First-principles data

WP (space group Fm-3m) was studied in HSE06 hybrid DFT, where its computed band gap equals 0.00 eV. Measurements on WP (B31, Pnma) find a band gap of 0 eV (a metal, no gap).

Within revTPSS, Sc$_2$Hg$_3$Sb$_4$ (space group P-43m) (+1.2% uniaxial strain along [110]) is found to have a computed band gap of 0.37 eV.